DFT results

DyFe5P3 [Pnma] | r²SCAN | mean atoms-in-molecules (AIM) basin volume for Dy: 14.6 Å3 | mean atoms-in-molecules (AIM) basin volume for Fe: 11.0 Å3 | mean atoms-in-molecules (AIM) basin volume for P: 16.6 Å3
ScAsTe [P4/nmm] | r2SCAN+rVV10 | compression modulus: 76 GPa
OsGdB2 [Pnma] | r²SCAN | partial DOS of Gd 5d states at EF per eV and Gd atom: 0.26 | partial DOS of Gd 4f states at EF per eV and Gd atom: 0.052 | partial DOS of Os 5d states at EF per eV and Os atom: 0.78 | partial DOS of B 2p states at EF per eV and B atom: 0.20
VNa2As2 [Ibam] | r²SCAN | vanadium 3d occupation number per atom: 3.8 | vanadium 3d band centre (filled states only, valence band top at zero): -1.62 eV | arsenic 4s occupation number per atom: 1.7 | arsenic 4s band centre (filled states only, valence band top at zero): -10.12 eV | arsenic 4p occupation number per atom: 4.1 | arsenic 4p band centre (filled states only, valence band top at zero): -1.99 eV
RBBF (RbBe2(BO3)F2) [R32] | r²SCAN | largest longitudinal piezoelectric stress constant: 0.01 C m⁻² | highest longitudinal piezoelectric charge constant d: 0.2 pC/N | maximum shear piezoelectric response d_shear: 1.3 pC/N | absolute value of the hydrostatic piezoelectric charge coefficient: 0.0 pC/N | highest longitudinal piezoelectric coefficient g: 3.7 mV m/N | highest electromechanical coupling constant K² (thickness mode): 0.0 %
Al3Mg2Si2 [C2/m] | r²SCAN | partial DOS of Al 3p states at EF per eV and Al atom: 0.21 | partial DOS of Si 3p states at EF per eV and Si atom: 0.23
BaPbHf2O6 [Amm2], Nb substituting for Hf, 1 in 6 | HSE (remark: doubtful: it includes the strain energy of another functional's geometry) | energy of substitution: 3.5 eV
Pt2ZrScCa [I-4m2] | r²SCAN | interband imaginary permittivity ε″ at 3 eV: 7.4 | interband imaginary permittivity ε″ at 5 eV: 9.5
Cs8Sb2Te [Immm] | r2SCAN+rVV10 | ΔEf: -0.8 eV/atom
LuScVFe3 [P63mc] | r²SCAN | maximum on-site magnetic moment: 2.49 μ_B | volume magnetization μ0M: 0.33 T | absolute DOS spin polarization at EF: 17 %
NiFe2B [Pnma] | r²SCAN | ΔEf: -0.1 eV/atom
Au6AgPt [P4/mmm] | r²SCAN | theoretical bandgap energy: 0.0 eV
orthorhombic dicalcium silicide (011) with a cubic potassium sulfide (110) overlayer | r2SCAN+rVV10 | work of separation: 0.872 J/m² | smallest cross-interface atomic separation: 2.84 angstrom | interface dipole potential step ΔV: -1.08 eV
Y6BTe5 [C2/m] | r2SCAN+rVV10 | wavelength of the dip in reflectivity: 540 nm | reflectivity at the dip: 23 %
a-GeSbSe (atomic ratio Ge:Sb:Se = 18:20:62) | r2SCAN+rVV10 (remark: a learned potential made the glass; its conductivities tend to be high) | amorphous limit of thermal conductivity (Cahill–Pohl) at 300 K: 0.27 W/mK | Cahill-Pohl lower limit to the thermal conductivity at high T: 0.27 W/mK | longitudinal wave velocity: 2.25 km s⁻¹ | transverse sound velocity vt: 1.23 km s⁻¹
Rh4Sc3Ge [P4/mmm] | r²SCAN | interband imaginary permittivity ε″ at 3 eV: 11 | interband imaginary permittivity ε″ at 5 eV: 16
Cu2CdGeSe2S2 [Fmm2], N on Se's site, in the growth that favours it most | r2SCAN with HSE06 band edges | formation energy (charge 0, Fermi level at VBM): 3.18 eV | formation energy (charge -1, Fermi level at VBM): 3.26 eV
ordered CdSe0.8S0.2 [P3m1] | DD-RSH-CAM with spin-orbit coupling | theoretical DD-RSH-CAM Eg(min. direct) − Eg(fundamental): 0.00 eV
PtHg2 [P4/mmm] | GGA-PBEsol | compression modulus: 109 GPa
Sn2HgI4 [R-3m] | r2SCAN+rVV10 | mercury 5d occupation number per atom: 10 | mercury 5d band centre (filled states only, valence band top at zero): -4.79 eV | tin 5s occupation number per atom: 2.0 | tin 5s band centre (filled states only, valence band top at zero): -5.76 eV | tin 5p occupation number per atom: 1.7 | iodine 5p occupation number per atom: 5.2
RuMn2Ti3 [P4/mmm] | r²SCAN | R at λ = 450 nm: 50 % | R at λ = 550 nm: 51 % | R at λ = 633 nm: 50 % | R at λ = 650 nm: 50 %
Mn3Cu3S8 [R-3m] | r²SCAN (remark: metallic, and in good metals electrons carry most of the heat) | Pugh's ductility index (B/G): 2.51 | compressional wave velocity: 5.51 km s⁻¹ | S-wave velocity VS: 2.81 km s⁻¹ | average elastic wave velocity vm: 3.15 km s⁻¹ | Debye temp.: 366 K | minimum lattice thermal conductivity: 0.94 W/mK
Sn2PtCa2 [C2/m] | r²SCAN (remark: metallic, and in good metals electrons carry most of the heat) | Pugh's ductility index (B/G): 1.98 | compressional wave velocity: 3.96 km s⁻¹ | S-wave velocity VS: 2.17 km s⁻¹ | average elastic wave velocity vm: 2.42 km s⁻¹ | Debye temp.: 245 K | minimum lattice thermal conductivity: 0.53 W/mK
NiCu4S4 [I-42m] | r²SCAN (remark: metallic, and in good metals electrons carry most of the heat) | Pugh's ductility index (B/G): 2.80 | compressional wave velocity: 5.04 km s⁻¹ | S-wave velocity VS: 2.48 km s⁻¹ | average elastic wave velocity vm: 2.78 km s⁻¹ | Debye temp.: 327 K | minimum lattice thermal conductivity: 0.87 W/mK
MoSc2MgO6 [P1] | r2SCAN+U | compression modulus: 175 GPa
Rh3Zn3O8 [R-3m] | r²SCAN | principal EFG component Vzz at the Rh site: -3.92 ×10²¹ V/m² | EFG asymmetry parameter η at the Rh site: 1
ilmenite-type ZnTiO3 [R-3], (10-17) surface, ending in O over Zn, O and Ti2O2 | r²SCAN | theoretical energy gap at the surface: 3.48 eV
Zr4CuC2S [P-6m2] | r²SCAN | cell volume per atom: 16 Å3/atom
strontium titanate (SrTiO3), N_i diffusion, tetragonal, q=-1 | RPA+ on r2SCAN's orbitals (remark: this method missed its lab check) | migration energy barrier for 3D percolation: 1.15 eV
Zn2Rh3Nb [P4/mmm] | r²SCAN | electronic density of states at the Fermi level N(EF): 0.45 per eV per atom
SnCsSe2S [P-1], for T = 300 K | r2SCAN+rVV10 | lattice thermal conductivity κL: 0.86 W/mK | lattice thermal conductivity without isotope scattering: 0.87 W/mK | polycrystalline lattice thermal conductivity (100 nm grain size): 0.68 W/mK | thermal diffusivity due to phonons: 0.69 mm²/s | volumetric heat capacity at constant volume: 1.24 MJ/(m³ K) | anharmonic phonon linewidth as a percentage of phonon frequency (weighted by heat capacity): 3.4
InHg2CsCl8 [P-1] | r2SCAN+rVV10 | magnitude of e²qQ/h at the In site: 227 MHz | In NQR frequency ν_NQR (highest line): 35.2 MHz